DFT results

wurtzite SiC was studied in r2SCAN, where its Debye temperature from elastic wave velocities equals 1191 K. In the lab, SiC (phase not stated) shows a Debye temperature of 1150 K (300 K). Within r2SCAN, neutral Pt on the Cu site in BaPtCu (space group P-6m2) (24 atoms/cell) is found to have a mean radial displacement of the defect's first coordination shell (positive outward) of 0.064 Å and a displacement d_max of the most displaced host atom of 0.064 Å. Within r2SCAN, Sc4CoRu7Sb4 (space group P-43m) is found to have a theoretical band gap Eg of 0.00 eV. Ag2HgSF2 (space group Cmcm) was studied in r2SCAN shifted to the HSE06 gap, where its theoretical E_onset − Eg equals 0.84 eV, its direct optical absorption onset E_onset at 10 μm⁻¹ equals 3.92 eV, its α_dir(589 nm) equals 0.00 per μm and its η_max of an ideal 0.5 μm thick solar cell (direct transitions only) equals 2.7 %. Within r2SCAN, LaAg5F8 (space group I-4m2) (remark: signs depend on the cell's orientation) is found to have a clamped-ion electro-optic coefficient r13 of 0.49 pm/V and a clamped-ion electro-optic coefficient r51 of 0.49 pm/V. amorphous gallium-germanium-tellurium-selenium (17 at.% Ga, 45 at.% Ge, 12 at.% Te and 26 at.% Se) was studied in r2SCAN+rVV10 (remark: a learned potential made the glass; its conductivities tend to be high), where its Cahill-Watson-Pohl minimum thermal conductivity at T = 300 K equals 0.44 W/m·K, its Cahill minimum lattice thermal conductivity κ_min at high temperature equals 0.46 W/m·K, its longitudinal sound velocity equals 3.41 km s⁻¹ and its transverse elastic wave velocity equals 1.93 km s⁻¹. Within r2SCAN+rVV10, BaSi2As2 (space group P42mc) is found to have a vibrational free energy F_vib at T = 50 K of 37 meV atom⁻¹, a vibrational free energy F_vib at T = 100 K of 33 meV atom⁻¹, a vibrational free energy F_vib at T = 200 K of 15 meV atom⁻¹, a vibrational free energy F_vib at T = 298 K of -14 meV atom⁻¹, a vibrational free energy F_vib at T = 600 K of -143 meV atom⁻¹ and a vibrational free energy F_vib at T = 1000 K of -373 meV atom⁻¹. Within r2SCAN+U, CuMg14NiO16 (space group Pmmm) is found to have a zz component of the Cu electric-field-gradient tensor in its principal axis system of 22.4 ×10²¹ V/m², an asymmetry parameter η of the Cu EFG tensor of 0.95, a Cu quadrupolar coupling magnitude of 119 MHz, a frequency of the uppermost Cu NQR line of 68.0 MHz, a zz component of the Ni electric-field-gradient tensor in its principal axis system of -2.53 ×10²¹ V/m² and an asymmetry parameter η of the Ni EFG tensor of 0.92. Within r2SCAN, the (110) surface plane of Ti7Mn2 (space group C2/m) (11.5 Å thick film) is found to have a mean distance to the closest neighbouring atom of 2.450 Å, a separation of the film's two opposite outermost atomic planes of 10.20 Å and a shortest interatomic contact of 2.286 Å. Within r2SCAN+rVV10, Sr3V2O8(01-12) [R-3m] on LaAlO3(10-14) [R-3c] is found to have a work of separation W_sep of 1.49 J/m^2, a minimum distance across the interface d_min of 2.04 Å and an interface dipole of -1.13 eV. VCoRuIr (space group Pmmm) was studied in r2SCAN, where its absorption cross section per unit volume of a small sphere in water from 400 to 700 nm equals 6.7 μm²/μm³ and its absorption cross section per unit volume of a small sphere in water from 700 to 1350 nm equals 2.3 μm²/μm³. Within r2SCAN+rVV10, RbCuI2Cl6 (space group P-1) is found to have a mean atomic volume of 30.9 A^3/atom. Within r2SCAN, Sr2AgAu4Ga3 (space group P-4m2) is found to have an unscreened Drude plasma frequency ħω_p of 5.25 eV, a smallest eigenvalue of the unscreened plasma frequency tensor of 4.57 eV, a lowest bulk plasmon energy of 9.42 eV, a Q_LSP (−ε′/ε″) at 633 nm of 1.0, an αs (opaque sample) of 29 % and a daylight transmittance of a 10 nm film of 32 %. Within r2SCAN with HSE06 band edges, a Cl substitutional on O in triclinic WO3 (space group P-1) (2i site at (0.22, 0.03, 1.01)) (remark: further charges may be stable) is found to have a transition level ε(0/+1) measured from the VBM of 2.96 eV and a donor ionization energy (0/+1) of 0.01 eV. Sc5IrPt4 (space group P4/mmm) was studied in r2SCAN, where its reflectance (λ = 450 nm) equals 18 %, its reflectance (λ = 550 nm) equals 55 %, its reflectance (λ = 633 nm) equals 65 % and its reflectance (λ = 650 nm) equals 66 %. RuRh6Zn (space group P4/mmm) was studied in r2SCAN, where its Zn quadrupolar coupling magnitude equals 2.98 MHz and its frequency of the uppermost Zn NQR line equals 0.893 MHz. Within r2SCAN, MgTaRu2 (space group P4/mmm) is found to have a mean atomic volume of 15.3 A^3/atom. Ba2AgHg3Ga6 (space group P-6m2) was studied in HSE12s (remark: doubtful), where its E_mix (ref. BaAg2Ga3 and BaHg2Ga3, both P6/mmm) equals -5.531 meV atom⁻¹. Within r2SCAN+U, CrTiO4 (space group C2/m) is found to have a theoretical band gap Eg of 0.54 eV. Within r2SCAN, Ba3IrC4 (space group C2/m) is found to have an imaginary part of the interband dielectric function at 3 eV of 5.0 and an imaginary part of the interband dielectric function at 5 eV of 4.3. Within r2SCAN, Au2Zn (space group Immm) is found to have an imaginary part of the interband dielectric function at 3 eV of 5.7 and an imaginary part of the interband dielectric function at 5 eV of 4.3. Within r2SCAN+rVV10 shifted to the HSE06 gap, C4H8N6 (space group P21/c) is found to have a RI at 589 nm (vibration direction 25° from a) of 1.58, a refractive index at 16° from [001] at a wavelength of 589 nm of 1.82 and a refractive index nb at 589 nm of 1.87. Within r2SCAN+rVV10 with HSE06 band edges, the RbTbSe2(10-11) [R-3m]/GaAs(110) [F-43m] heterojunction (remark: 4f levels left out) is found to have a valence band offset Ev(RbTbSe2) − Ev(GaAs) of -0.120 eV and a conduction band offset Ec(RbTbSe2) − Ec(GaAs) of 1.11 eV. Mg3Pd5 (space group Cmmm) was studied in r2SCAN, where its mean imaginary dielectric constant ε₂ due to interband transitions at wavelengths of 800 to 2500 nm equals 23.